{"compound": "ZrRhZn", "space_group": "#189", "method": "r2SCAN meta-GGA", "plasma frequency [eV]": 3.14, "rms Fermi velocity ⟨v_F²⟩^(1/2) [×10⁵ m/s]": 3.05, "resistivity–mean free path product (ρλ) [×10⁻¹⁶ Ω m²]": 16.2, "smallest intraband plasma frequency [eV]": 2.81, "largest principal value of ωp [eV]": 3.71, "product of bulk resistivity and mean free path (ρ0λ) along the optimal axis [×10⁻¹⁶ Ω m²]": 12.6}
{"compound": "V12Cr", "space_group": "R-3m", "method": "r2SCAN meta-GGA", "plasma frequency [eV]": 2.48, "rms Fermi velocity ⟨v_F²⟩^(1/2) [×10⁵ m/s]": 2.19, "resistivity–mean free path product (ρλ) [×10⁻¹⁶ Ω m²]": 20.1, "smallest intraband plasma frequency [eV]": 2.41, "largest principal value of ωp [eV]": 2.63, "product of bulk resistivity and mean free path (ρ0λ) along the optimal axis [×10⁻¹⁶ Ω m²]": 18.1}
{"compound": "BaMg3Ga2", "space_group": "#12", "method": "r2SCAN meta-GGA", "plasma frequency [eV]": 3.35, "rms Fermi velocity ⟨v_F²⟩^(1/2) [×10⁵ m/s]": 5.04, "resistivity–mean free path product (ρλ) [×10⁻¹⁶ Ω m²]": 24.0, "smallest intraband plasma frequency [eV]": 2.36, "largest principal value of ωp [eV]": 4.04, "product of bulk resistivity and mean free path (ρ0λ) along the optimal axis [×10⁻¹⁶ Ω m²]": 17.4}
{"compound": "Mn2VSn", "space_group": "Fm-3m", "method": "r2SCAN meta-GGA", "plasma frequency [eV]": 2.90, "rms Fermi velocity ⟨v_F²⟩^(1/2) [×10⁵ m/s]": 5.32, "resistivity–mean free path product (ρλ) [×10⁻¹⁶ Ω m²]": 32.4, "spin polarization of the current [%]": 98}
{"compound": "Sr6Pd2N", "space_group": "#14", "method": "r2SCAN meta-GGA", "plasma frequency [eV]": 1.81, "rms Fermi velocity ⟨v_F²⟩^(1/2) [×10⁵ m/s]": 2.94, "resistivity–mean free path product (ρλ) [×10⁻¹⁶ Ω m²]": 47.6, "smallest intraband plasma frequency [eV]": 1.63, "largest principal value of ωp [eV]": 2.11, "product of bulk resistivity and mean free path (ρ0λ) along the optimal axis [×10⁻¹⁶ Ω m²]": 37.9}
{"compound": "RaSrN4", "space_group": "#5", "method": "r2SCAN meta-GGA", "plasma frequency [eV]": 1.58, "rms Fermi velocity ⟨v_F²⟩^(1/2) [×10⁵ m/s]": 2.40, "resistivity–mean free path product (ρλ) [×10⁻¹⁶ Ω m²]": 60.4, "smallest intraband plasma frequency [eV]": 0.66, "largest principal value of ωp [eV]": 1.92, "product of bulk resistivity and mean free path (ρ0λ) along the optimal axis [×10⁻¹⁶ Ω m²]": 34.1}
{"compound": "Zr2PtSi2", "space_group": "C2/m", "method": "r2SCAN meta-GGA", "plasma frequency [eV]": 2.84, "rms Fermi velocity ⟨v_F²⟩^(1/2) [×10⁵ m/s]": 3.38, "resistivity–mean free path product (ρλ) [×10⁻¹⁶ Ω m²]": 22.6, "smallest intraband plasma frequency [eV]": 2.68, "largest principal value of ωp [eV]": 3.07, "product of bulk resistivity and mean free path (ρ0λ) along the optimal axis [×10⁻¹⁶ Ω m²]": 20.4}
{"compound": "Mg2HfCo9", "space_group": "#166", "method": "r2SCAN meta-GGA", "plasma frequency [eV]": 4.05, "rms Fermi velocity ⟨v_F²⟩^(1/2) [×10⁵ m/s]": 2.97, "resistivity–mean free path product (ρλ) [×10⁻¹⁶ Ω m²]": 11.5, "smallest intraband plasma frequency [eV]": 3.88, "largest principal value of ωp [eV]": 4.13, "product of bulk resistivity and mean free path (ρ0λ) along the optimal axis [×10⁻¹⁶ Ω m²]": 10.9}